Calculated properties

According to hybrid DFT (HSE06), V2Si (I4/mcm) has a unit-cell volume (12 atoms) of 155.3 Å³.

At the hybrid DFT (HSE06) level, Ba2TiSnO6 (Fm-3m) shows a unit-cell volume (40 atoms) of 531.5 Å³.

At the PET-OMat-S (machine-learned potential) level, TiAl7 (Fm-3m) shows a unit-cell volume (32 atoms) of 519.6 Å³.

At the DFT (PBEsol) level, HgF2 (P42/mnm) shows a unit-cell volume (6 atoms) of 100.4 Å³.